Calculated properties

MgInAlF₆ (magnesium indium aluminum fluoride) (#149) (at 300 K) was studied in r²SCAN, where its median free path of the heat carriers equals 2.2 nm, its median group velocity of heat-carrying phonons equals 2.0 km s⁻¹ and its τ_median of heat-conducting phonons equals 1.1 ps.
Pr2ThS5 (Pnma) (at 600 K) was studied in r²SCAN, where its median free path of the heat carriers equals 20 nm, its median group velocity of heat-carrying phonons equals 2.3 km s⁻¹ and its τ_median of heat-conducting phonons equals 7.3 ps.
copper germanate (CuGeO₃) (#12) (at 600 K) was studied in r2SCAN+rVV10, where its median free path of the heat carriers equals 14 nm, its median group velocity of heat-carrying phonons equals 2.8 km s⁻¹ and its τ_median of heat-conducting phonons equals 4.7 ps.